Calculated properties

Formula	Space group	Theory	Result
KTi2SbO6	Pma2	r²SCAN	unit cell volume (20 atoms) 261.8 Å³; volume per atom 13.09 Å³
cubic Sr2TiRuO6	Fm-3m, cubic	TM	unit cell volume 484.2 Å³; number of atoms in the cell 40; volume per atom 12.11 Å³
orthorhombic NaBaBi	Pnma, orthorhombic	GGA-PBE	unit cell volume 450.7 Å³; number of atoms in the cell 12; volume per atom 37.56 Å³
hexagonal tungsten silicide	-	HSE	unit cell volume 119.6 Å³; number of formula units Z 3; volume per atom 13.29 Å³